DFT results

[PBE0] monoclinic hafnia, calcium-tin pair (CaHf–SnHf) (remark: the host may rearrange around Ca_Hf–Sn_Hf(0); the host may rearrange around Ca_Hf(0)): binding energy (positive if they attract) (Ca_Hf(0) + Sn_Hf(0) → Ca_Hf–Sn_Hf(0)) = 0.33 eV